Simulation summary

| compound | space group | method | remark | calculated insulating-spin bandgap [eV] |
|---|---|---|---|---|
| GeK$_{3}$S$_{8}$U$_{3}$ | No. 166 | r2SCAN+rVV10 | - | 2.39 |
| NaO$_{6}$PdRa$_{3}$ | No. 167 | DFT-r2SCAN | - | 2.41 |
| Cr$_{2}$O$_{6}$Si | No. 58 | r2SCAN+U | - | 3.50 |
| zircon-type CrO$_{4}$Tb | - | DFT-r2SCAN | 4f levels left out | 3.06 |
| SrCaFeSnO6 | F-43m | r2SCAN+U | - | 2.24 |
| CeCu6O8I | Fm-3m, #225 | DFT-r2SCAN | - | 0.32 |
| Ce$_{4}$OS$_{6}$ | No. 186 | DFT-r2SCAN | - | 1.69 |
| CsNa2(CO3)2 | C2/m | DFT-r2SCAN | - | 5.69 |